Calculated properties

DFT (r2SCAN) run on ScTa2Al4 (I4/mmm, #139) finished: K0 = 132 GPa
hybrid DFT (HSE06) run on AgIn3Sb2Te2 (P-4m2), temperature: 300 (remark: k-mesh untested) finished: highest principal lattice thermal conductivity at 300 K from the Peierls–Boltzmann equation with the HSE06 hybrid functional = 4.05 W/m-K, isotopically pure mean κL at 300 K (HSE06, BTE) = 3.48 W/m-K, κ_lat (a axis, 300 K, HSE06 BTE) = 4.05 W/m-K, lattice thermal conductivity along the b axis at 300 K from the Boltzmann transport equation with HSE06 = 4.05 W/m-K, HSE06 κph(300 K) along the crystallographic c axis from the Peierls–Boltzmann equation = 2.31 W/m-K
rev-vdW-DF2 run on Sr3Pd4Sb4 (Pmmm, #47), neutral Sb-on-Pd antisite defect (SbPd) (site 2 of 3), 33-atom cell, from the pure elements (remark: doubtful: it includes the strain energy of another functional's geometry) finished: formation energy E_f = 1.47 eV
DFT (r2SCAN) run on Zr4In2BC (P-3m1, #164) finished: room-temperature resistivity = 29.6 μΩ·cm
DFT (r2SCAN) run on Sc3Al5 (Cmcm, #63) finished: free-carrier plasma frequency = 3.58 eV, Fermi velocity vF (rms) = 4.25 ×10⁵ m/s, product of resistivity and mean free path = 17.2 ×10⁻¹⁶ Ω m², minimum plasma energy ħω_p = 3.19 eV, maximum plasma frequency = 3.91 eV, electrical resistivity times electron mean free path (ρ·λ) for transport along the best axis = 14.5 ×10⁻¹⁶ Ω m²
r2SCAN+U run on CsMg4Mn6O15 (Im-3m, #229) finished: μ_0M_s = 0.85 T, spin polarization ratio at the Fermi level = 100 %
DFT (r2SCAN) run on RbGd(SO4)2·H2O (P2_1/c, #14) finished: Rb-site Vzz = 2.32 ×10²¹ V/m², quadrupole asymmetry parameter for rubidium = 0.51, magnitude of the Rb quadrupole coupling constant = 7.50 MHz, maximum rubidium nuclear quadrupole resonance (NQR) frequency = 3.91 MHz, Gd-site Vzz = -4.08 ×10²¹ V/m², quadrupole asymmetry parameter for gadolinium = 0.88
DFT (r2SCAN) run on K2Cd2O3 (P2_1/c, #14) finished: root-mean-square displacement of K along one axis at 0 K = 0.065 Å, root-mean-square displacement of Cd along one axis at 0 K = 0.042 Å, root-mean-square displacement of O along one axis at 0 K = 0.068 Å